Calculated properties

Co (P4132); r²SCAN; G 74.1 GPa; E-modulus 200 GPa; Poisson's ratio 0.35; theoretical density 8.97 g/cm3; bulk modulus B 219 GPa; elastic anisotropy (universal index) 0.56 [lab value: Co (P63/mmc): shear modulus 77 GPa (polycrystal, 298 K), Young's modulus 207 GPa (298 K), bulk modulus 191.4 GPa (isothermal); Co (hexagonal, P63/mmc): Poisson's ratio 0.31; Co (α, hexagonal, P63/mmc): density 8.9 g/cm³]
Zr3Ti2Zn (P4/mmm); r²SCAN; G 25.2 GPa; E-modulus 69.5 GPa; Poisson's ratio 0.38; theoretical density 6.03 g/cm3; bulk modulus B 95.7 GPa; elastic anisotropy (universal index) 2.0